Computed values

Mg-Rh-Sn compound Mg4Rh5Sn (P4/mmm, #123) / r²SCAN / hyperbolic bandwidth: 0.00 eV / average interband ε₂ between 800 and 2500 nm: 30
MgGa12Al7 (R-3) / r²SCAN / hyperbolic bandwidth: 0.00 eV / average interband ε₂ between 800 and 2500 nm: 139